DFT results

monolayer PtSeTe stacked on monolayer HfSeS | r2SCAN+rVV10 with HSE06 band edges (remark: unreliable, as it has next to no gap) | conduction-band edge of the top layer above that of the bottom layer: 0.920 eV
monolayer BiClTe stacked on monolayer ZrS3 | r2SCAN+rVV10 with HSE06 band edges | conduction-band edge of the top layer above that of the bottom layer: 0.169 eV
monolayer BiBrTe stacked on monolayer GeH | r2SCAN+rVV10 with HSE06 band edges | conduction-band edge of the top layer above that of the bottom layer: -1.35 eV
monolayer PtS2 stacked on monolayer MoxW1−xSe2 (x = 0.5) | r2SCAN+rVV10 with HSE06 band edges | conduction-band edge of the top layer above that of the bottom layer: -0.516 eV
MoTeS on PtS2 | r2SCAN+rVV10 with HSE06 band edges | conduction-band edge of the top layer above that of the bottom layer: -0.447 eV
monolayer InSe stacked on monolayer WTeS | r2SCAN+rVV10 with HSE06 band edges | conduction-band edge of the top layer above that of the bottom layer: 0.335 eV
SiH on Sb2Te2Se | r2SCAN+rVV10 with HSE06 band edges | conduction-band edge of the top layer above that of the bottom layer: 1.78 eV
monolayer PtSe2 stacked on monolayer ZnPS3 | r2SCAN+rVV10 with HSE06 band edges | conduction-band edge of the top layer above that of the bottom layer: -0.711 eV